First-principles data

IrPd3Ge4 [Pm]; DFT-r2SCAN; number of 5d electrons per iridium atom in filled states 8.1; DOS-weighted average of E − EF over occupied Ir 5d states -3.27 eV; number of 4d electrons per palladium atom in filled states 9.2; DOS-weighted average of E − EF over occupied Pd 4d states -3.92 eV; number of 4s electrons per germanium atom in filled states 1.5; DOS-weighted average of E − EF over occupied Ge 4s states -9.09 eV
SrSn3Te4 [P4/mmm]; r2SCAN+rVV10; number of 5s electrons per tin atom in filled states 1.9; mean energy of the filled tin 5s states measured from the valence band edge -6.44 eV; number of 5p electrons per tin atom in filled states 1.9; number of 5s electrons per tellurium atom in filled states 1.8; mean energy of the filled tellurium 5s states measured from the valence band edge -11.43 eV; number of 5p electrons per tellurium atom in filled states 4.6
LaZnIn [P63/mmc]; DFT-r2SCAN; number of 5d electrons per lanthanum atom in filled states 2.3; DOS-weighted average of E − EF over occupied La 5d states -1.83 eV; number of 4f electrons per lanthanum atom in filled states 0.1; DOS-weighted average of E − EF over occupied La 4f states -1.21 eV; number of 3d electrons per zinc atom in filled states 9.9; DOS-weighted average of E − EF over occupied Zn 3d states -7.31 eV
Ti2ZnGa [Fm-3m]; DFT-r2SCAN; number of 4p electrons per gallium atom in filled states 2.9; DOS-weighted average of E − EF over occupied Ga 4p states -3.09 eV
Ba3Ir2Sn4 [C2/m]; DFT-r2SCAN; number of 5p electrons per tin atom in filled states 3.2; DOS-weighted average of E − EF over occupied Sn 5p states -2.37 eV
Sc4NiCu2Zn [R-3m]; DFT-r2SCAN; number of 3d electrons per scandium atom in filled states 2.0; DOS-weighted average of E − EF over occupied Sc 3d states -1.89 eV; number of 3d electrons per nickel atom in filled states 8.9; DOS-weighted average of E − EF over occupied Ni 3d states -2.07 eV; number of 3d electrons per copper atom in filled states 9.7; DOS-weighted average of E − EF over occupied Cu 3d states -3.37 eV
Ca2LaZn4 [Immm]; DFT-r2SCAN; number of 5d electrons per lanthanum atom in filled states 2.9; DOS-weighted average of E − EF over occupied La 5d states -1.71 eV; number of 4f electrons per lanthanum atom in filled states 0.2; DOS-weighted average of E − EF over occupied La 4f states -1.16 eV; number of 3d electrons per zinc atom in filled states 10; DOS-weighted average of E − EF over occupied Zn 3d states -7.28 eV
LaPtIn2 [Cmcm]; DFT-r2SCAN; number of 5s electrons per indium atom in filled states 1.1; DOS-weighted average of E − EF over occupied In 5s states -5.84 eV; number of 5p electrons per indium atom in filled states 2.1; DOS-weighted average of E − EF over occupied In 5p states -2.73 eV
Y3SbO3 [C2/m]; DFT-r2SCAN; number of 2p electrons per oxygen atom in filled states 4.9; mean energy of the filled oxygen 2p states measured from the valence band edge -5.52 eV
TaV2AuN [P4/mmm]; DFT-r2SCAN; number of 5d electrons per tantalum atom in filled states 3.9; DOS-weighted average of E − EF over occupied Ta 5d states -3.33 eV; number of 3d electrons per vanadium atom in filled states 3.8; DOS-weighted average of E − EF over occupied V 3d states -2.21 eV; number of 5d electrons per gold atom in filled states 9.5; DOS-weighted average of E − EF over occupied Au 5d states -5.65 eV
MgRh2IrB [P4/mmm]; DFT-r2SCAN; number of 4d electrons per rhodium atom in filled states 8.3; DOS-weighted average of E − EF over occupied Rh 4d states -2.62 eV; number of 5d electrons per iridium atom in filled states 8.0; DOS-weighted average of E − EF over occupied Ir 5d states -2.77 eV; number of 2p electrons per boron atom in filled states 2.5; DOS-weighted average of E − EF over occupied B 2p states -4.78 eV
C6H16Br4N2Pb [P21/c]; r2SCAN+rVV10; number of 2p electrons per nitrogen atom in filled states 4.0; mean energy of the filled nitrogen 2p states measured from the valence band edge -8.68 eV; number of 1s electrons per hydrogen atom in filled states 0.6; mean energy of the filled hydrogen 1s states measured from the valence band edge -7.09 eV; number of 6s electrons per lead atom in filled states 2.0; mean energy of the filled lead 6s states measured from the valence band edge -6.61 eV
Ba2FeRuO6 [Fm-3m]; r2SCAN+U; number of 5p electrons per barium atom in filled states 5.9; mean energy of the filled barium 5p states measured from the valence band edge -10.62 eV; number of 3d electrons per iron atom in filled states 5.7; mean energy of the filled iron 3d states measured from the valence band edge -6.12 eV; number of 4d electrons per ruthenium atom in filled states 5.6; mean energy of the filled ruthenium 4d states measured from the valence band edge -4.06 eV
Ti6Pd5Sn [Cmmm]; DFT-r2SCAN; number of 5p electrons per tin atom in filled states 3.2; DOS-weighted average of E − EF over occupied Sn 5p states -3.47 eV
LaPd5Ge2 [Immm]; DFT-r2SCAN; number of 4s electrons per germanium atom in filled states 1.4; DOS-weighted average of E − EF over occupied Ge 4s states -9.36 eV; number of 4p electrons per germanium atom in filled states 2.7; DOS-weighted average of E − EF over occupied Ge 4p states -3.91 eV
HfRuZn4 [F-43m]; DFT-r2SCAN; number of 5d electrons per hafnium atom in filled states 3.5; mean energy of the filled hafnium 5d states measured from the valence band edge -2.84 eV; number of 4d electrons per ruthenium atom in filled states 7.7; mean energy of the filled ruthenium 4d states measured from the valence band edge -2.20 eV; number of 3d electrons per zinc atom in filled states 9.9; mean energy of the filled zinc 3d states measured from the valence band edge -7.99 eV
HfPdSb [Pnma]; DFT-r2SCAN; number of 5d electrons per hafnium atom in filled states 3.2; DOS-weighted average of E − EF over occupied Hf 5d states -2.75 eV; number of 4d electrons per palladium atom in filled states 9.3; DOS-weighted average of E − EF over occupied Pd 4d states -4.13 eV; number of 5s electrons per antimony atom in filled states 1.4; DOS-weighted average of E − EF over occupied Sb 5s states -11.14 eV
InOCl (indium oxychloride) [Pmmn]; r2SCAN+rVV10; number of 5s electrons per indium atom in filled states 0.6; mean energy of the filled indium 5s states measured from the valence band edge -4.58 eV; number of 5p electrons per indium atom in filled states 0.8; mean energy of the filled indium 5p states measured from the valence band edge -2.60 eV; number of 2p electrons per oxygen atom in filled states 4.9; mean energy of the filled oxygen 2p states measured from the valence band edge -1.83 eV
SrRh2Zn [R-3m]; DFT-r2SCAN; number of 4d electrons per rhodium atom in filled states 8.6; DOS-weighted average of E − EF over occupied Rh 4d states -2.15 eV; number of 3d electrons per zinc atom in filled states 10; DOS-weighted average of E − EF over occupied Zn 3d states -7.00 eV
CaSc5Zn6 [Immm]; DFT-r2SCAN; number of 3d electrons per scandium atom in filled states 2.2; DOS-weighted average of E − EF over occupied Sc 3d states -1.52 eV; number of 3d electrons per zinc atom in filled states 9.9; DOS-weighted average of E − EF over occupied Zn 3d states -7.24 eV
MoTeO6 [R-3]; DFT-r2SCAN; number of 2p electrons per oxygen atom in filled states 4.9; mean energy of the filled oxygen 2p states measured from the valence band edge -2.34 eV
K3CeU2S6 [C2/m]; r2SCAN+rVV10; number of 5f electrons per uranium atom in filled states 3.1; mean energy of the filled uranium 5f states measured from the valence band edge -0.48 eV; number of 3p electrons per sulfur atom in filled states 4.8; mean energy of the filled sulfur 3p states measured from the valence band edge -3.69 eV
Ba3Pd4Ge2 [C2/m]; DFT-r2SCAN; number of 4p electrons per germanium atom in filled states 3.3; DOS-weighted average of E − EF over occupied Ge 4p states -2.56 eV
BaPtAuBi2 [P21/m]; r2SCAN+rVV10; number of 5p electrons per barium atom in filled states 6.0; DOS-weighted average of E − EF over occupied Ba 5p states -13.85 eV; number of 5d electrons per platinum atom in filled states 9.2; DOS-weighted average of E − EF over occupied Pt 5d states -3.25 eV; number of 5d electrons per gold atom in filled states 9.8; DOS-weighted average of E − EF over occupied Au 5d states -4.49 eV